| compound | symmetry | functional | result |
|---|---|---|---|
| K2GeBr6 | I4/m | HSE06+BSE | binding energy of the first direct exciton 1.047 eV |
| SrZrO$_{3}$–PbHfO$_{3}$ heterointerface (substrate: SrZrO$_{3}$(001)) | - | a dielectric-dependent hybrid with spin–orbit coupling | valence band offset of SrZrO$_{3}$ with respect to PbHfO$_{3}$ -1.29 eV; calculated E$_{g}$(SrZrO$_{3}$) 5.93 eV; calculated E$_{g}$(PbHfO$_{3}$) 3.50 eV |